First-principles data

r²SCAN+rVV10 gives a (210)-oriented ordered Mg0.75Zn0.25Te surface [P-43m] (outermost layer half a plane of MgZn, subsurface Te) an E_surf of 0.65 J m-2.
r²SCANh gives Mo2Si2O7 [C2/m] a heat of formation of -2.41 eV/atom.
r²SCAN+rVV10 predicts that Na2TlHgCl6 [R3] has a Tl spin moment magnitude (with SOC) of 0.15 μ_B.
r²SCAN gives the (113) surface of ScPd2In4 [P4/mmm] an E_surf of 1.04 J m-2.
r²SCAN gives Au substituting for Ni in Co4NiAg3 [Pmm2] (1 in 4) a substitutional energy of -0.13 eV.
r²SCAN gives BaMgZn2Ge2 [P-3m1] a real permittivity ε′ at 633 nm of 19 and an imaginary part of the dielectric constant at a wavelength of 633 nm of 19.
r²SCAN gives BaMgGa [P4/nmm] a ρ of 4.18 g/cc, a ΔE vs. competing phases of -22 meV atom⁻¹, a cohesive energy of 2.57 eV/atom and an electronic DOS g(EF) of 0.69 per eV per atom.
r²SCAN+rVV10 and HSE06 predicts that C3H10Mn2N2Se2 [Cmc21] has an ε∞ of 3.51, an ε0 − ε∞ of 1.25, a refractive index of 1.87, an optical birefringence of 0.152, an electronic zero-frequency reflectivity R(0) of 0.092 and an αel of 23.7 Å³ per formula unit.